compound  method  remark  workfunction of the detached gate metal [eV]  unrelaxed W_sep [J/m^2]
crystalline Mo3Ta in contact with a-HfSiO4, with 2 interfacial O atoms per nm²  r²SCAN  a learned potential made the glass  4.710  2.075
crystalline MoNbC2 in contact with a-Al2O3, with 2 interfacial O atoms per nm²  r²SCAN  a learned potential made the glass  5.608  2.256
Zn3Mo in contact with a-ZrO2  r²SCAN  a learned potential made the glass  4.078  1.151